DFT results

Sc4Ca2BaO9 [R-3m] by DFT (PBEsol) -> unit cell volume (hexagonal axes) 655.8 Å³, number of atoms in the cell 48
AgHf2BO6 [P21/c] by r2SCAN meta-GGA -> unit cell volume (80 atoms) 899.2 Å³
Sc2Co3Ni5 [R3m] by r2SCAN meta-GGA -> unit cell volume (hexagonal axes, 90 atoms) 1131 Å³, volume per atom 12.57 Å³
Ga2Ir2Ba [I4/mmm] by r2SCAN meta-GGA -> unit cell volume (10 atoms) 205.5 Å³
GaSb3Se3Te3 [Pm] by BEEF-vdW -> unit cell volume 311.5 Å³, number of atoms in the cell 10
zinc blende BP by r2SCAN meta-GGA -> unit cell volume (8 atoms) 93.52 Å³
Zr2AlTe2 [I4/mmm] by r²SCAN+rVV10 -> unit cell volume 237.4 Å³, number of formula units Z 2, volume per atom 23.74 Å³
AgKSiO3 [C2/c] by PBEsol+D3 -> unit cell volume 325.1 Å³, number of atoms in the cell 24